Calculated properties

formula  space group  method  result
YNiCu<sub>4</sub>  P-6m2, No. 187  DFT-r2SCAN  mean Y Bader volume 15.0 Å3; mean Ni Bader volume 14.0 Å3; mean Cu Bader volume 14.1 Å3
CsTl<sub>2</sub>In<sub>3</sub>Br<sub>6</sub>  C2/m, No. 12  r2SCAN+rVV10  mean Cs Bader volume 34.2 Å3; mean Tl Bader volume 29.5 Å3; mean In Bader volume 29.9 Å3; mean Br Bader volume 34.8 Å3
Ag<sub>2</sub>Br<sub>2</sub>F  Pnma, No. 62  DFT-r2SCAN  mean Ag Bader volume 18.3 Å3; mean Br Bader volume 30.0 Å3; mean F Bader volume 15.1 Å3
SrPtSeO<sub>6</sub>  P312, No. 149  DFT-r2SCAN  mean Sr Bader volume 17.6 Å3; mean Pt Bader volume 12.9 Å3; mean Se Bader volume 6.5 Å3; mean O Bader volume 13.8 Å3
Sr<sub>12</sub>Pd<sub>6</sub>Bi  Im-3, No. 204  DFT-r2SCAN  mean Sr Bader volume 26.4 Å3; mean Pd Bader volume 41.0 Å3; mean Bi Bader volume 74.8 Å3
BiIn3Br6  P21/c  r2SCAN+rVV10  mean Bi Bader volume 22.0 Å3; mean In Bader volume 30.4 Å3; mean Br Bader volume 38.0 Å3
LaMgIn2  Cmcm  DFT-r2SCAN  mean La Bader volume 26.5 Å3; mean Mg Bader volume 8.7 Å3; mean In Bader volume 36.4 Å3
Ba<sub>3</sub>Pd<sub>3</sub>Sn<sub>2</sub>  Pnma, No. 62  DFT-r2SCAN  mean Ba Bader volume 30.6 Å3; mean Pd Bader volume 30.2 Å3; mean Sn Bader volume 29.3 Å3
CsZn2PuBr8 (cesium zinc plutonium bromide)  #148  r2SCAN+U  mean Cs Bader volume 42.0 Å3; mean Zn Bader volume 14.0 Å3; mean Pu Bader volume 21.8 Å3; mean Br Bader volume 39.7 Å3
Ni<sub>5</sub>RhZn<sub>6</sub>  Cmmm, No. 65  DFT-r2SCAN  mean Ni Bader volume 12.1 Å3; mean Rh Bader volume 16.1 Å3; mean Zn Bader volume 11.0 Å3
C15 HfFe<sub>2</sub>  Fd-3m, No. 227  DFT-r2SCAN  mean Hf Bader volume 14.4 Å3; mean Fe Bader volume 14.5 Å3
Y<sub>3</sub>Ni<sub>4</sub>Zn<sub>2</sub>  Amm2, No. 38  DFT-r2SCAN  mean Y Bader volume 15.2 Å3; mean Ni Bader volume 18.4 Å3; mean Zn Bader volume 17.2 Å3